DFT results

[r2SCAN+rVV10 with HSE06 band edges] SiAsTe3 (R-3), Te vacancy, in the growth that favours it most: formation energy with Fermi level at valence band top (charge -4) = 2.67 eV
[r2SCAN with HSE06 band edges] brannerite-type MgV2O6 (C2/m), interstitial H, in the growth that favours it most: formation energy with Fermi level at valence band top (charge +1) = -2.22 eV, formation energy with Fermi level at valence band top (charge 0) = 0.47 eV
[r2SCAN with HSE06 band edges] Li2Mg2(SO4)3 (Pbcn, no. 60), O vacancy defect, site 8d at 0.18 0.17 0.74, in the growth that favours it most (remark: further charges may be stable): formation energy with Fermi level at valence band top (charge +2) = -1.85 eV, formation energy with Fermi level at valence band top (charge +1) = -0.47 eV, formation energy with Fermi level at valence band top (charge 0) = 1.18 eV
[r2SCAN with HSE06 band edges] Zn3SeS2 (Cc, no. 9), Li dopant on a Zn site, site 4a at 0.02 0.24 0.5, in the growth that favours it most: formation energy with Fermi level at valence band top (charge +1) = 1.79 eV, formation energy with Fermi level at valence band top (charge 0) = 1.34 eV, formation energy with Fermi level at valence band top (charge -1) = 1.43 eV
[r2SCAN+rVV10 with HSE06 band edges] tungstenite (WS2) (P6_3/mmc, no. 194), P dopant on a S site, in the growth that favours it most: formation energy with Fermi level at valence band top (charge 0) = 1.19 eV, formation energy with Fermi level at valence band top (charge -1) = 1.28 eV
[r2SCAN with HSE06 band edges] CsSb(PO4)2 (P-3, no. 147), Cs vacancy defect, in the growth that favours it most (remark: further charges may be stable): formation energy with Fermi level at valence band top (charge 0) = 1.60 eV, formation energy with Fermi level at valence band top (charge -1) = 3.37 eV
[r2SCAN with HSE06 band edges] KLi4NbO5 (P-1, no. 2), K vacancy defect, in the growth that favours it most (remark: further charges may be stable): formation energy with Fermi level at valence band top (charge 0) = 1.30 eV, formation energy with Fermi level at valence band top (charge -1) = 2.50 eV
[r2SCAN with HSE06 band edges] Ba2BN2F (Pnma, no. 62), O dopant on a F site, in the growth that favours it most (remark: further charges may be stable): formation energy with Fermi level at valence band top (charge 0) = 1.98 eV, formation energy with Fermi level at valence band top (charge -1) = 2.58 eV
[r2SCAN with HSE06 band edges] perovskite KMgF3 (Pm-3m), interstitial H, in the growth that favours it most: formation energy with Fermi level at valence band top (charge +1) = -2.44 eV, formation energy with Fermi level at valence band top (charge 0) = 4.01 eV, formation energy with Fermi level at valence band top (charge -1) = 10.61 eV
[r2SCAN with HSE06 band edges] Mg4ZnO5 (C2/m), Sm on Zn's site, in the growth that favours it most (remark: further charges may be stable): formation energy with Fermi level at valence band top (charge +1) = -0.84 eV
[r2SCAN with HSE06 band edges] BaY2Si2O7F2 (P-1), P on Si's site, site 2i at 0.37 0.75 0.57, in the growth that favours it most: formation energy with Fermi level at valence band top (charge +1) = -3.27 eV, formation energy with Fermi level at valence band top (charge -1) = 7.48 eV, formation energy with Fermi level at valence band top (charge -2) = 13.34 eV, formation energy with Fermi level at valence band top (charge -3) = 19.15 eV
[r2SCAN with HSE06 band edges] Ge(SO3)2 (P2_1/c, no. 14), Si dopant on a Ge site, in the growth that favours it most (remark: further charges may be stable): formation energy with Fermi level at valence band top (charge 0) = 0.62 eV
[r2SCAN with HSE06 band edges] HfGeO4 (I41/a), O vacancy, in the growth that favours it most (remark: further charges may be stable): formation energy with Fermi level at valence band top (charge +2) = -3.97 eV, formation energy with Fermi level at valence band top (charge +1) = -0.82 eV, formation energy with Fermi level at valence band top (charge 0) = 1.60 eV
[r2SCAN+rVV10 with HSE06 band edges] Zn2TeSe (P3m1), N on Te's site, in the growth that favours it most: formation energy with Fermi level at valence band top (charge 0) = 2.06 eV, formation energy with Fermi level at valence band top (charge -1) = 2.14 eV
[r2SCAN with HSE06 band edges] Cs3ZnH5 (I4/mcm, no. 140), Al dopant on a Zn site, in equilibrium with the phases into which the crystal would decompose (remark: further charges may be stable): formation energy with Fermi level at valence band top (charge +1) = -2.01 eV, formation energy with Fermi level at valence band top (charge -1) = 4.05 eV
[r2SCAN with HSE06 band edges] SrCuScS3 (Cmcm, no. 63), Cu-on-Sr antisite defect, in the growth that favours it most: formation energy with Fermi level at valence band top (charge 0) = 1.11 eV, formation energy with Fermi level at valence band top (charge -1) = 1.14 eV